Q: What does PBEsol+DMFT at 600 K with a fixed double counting, paramagnetic give for cubic Fe4GaAl3 (#229) (double counting: fixed, bands: pbesol, kelvin: 600)?
A: The paramagnet's gap by DMFT is 0.0 eV, the mass enhancement by DMFT is 1.75, the electronic heat capacity coefficient γ by DMFT, per formula unit is 47.7 mJ/(mol K²), the paramagnet's largest lasting local moment along one axis by DMFT is 0.61 μB and the largest instantaneous local moment along one axis by DMFT is 1.74 μB.

Q: What does DFT (PBEsol) give for monoclinic NiPdP4 (#10)?
A: The volume is 15 Å³/atom.

Task: estimate the HSE06 with spin–orbit coupling result for Al0.3125Ga0.6875As/ZnSe on GaAs0.625P0.375(110).
Answer: hole barrier from the first layer into the second 0.852 eV, calculated first layer's gap 1.72 eV and calculated second layer's gap 2.34 eV

Task: estimate the r2SCANh result for orthorhombic Mg5WC4 (#59).
Answer: calculated band gap 2.2 eV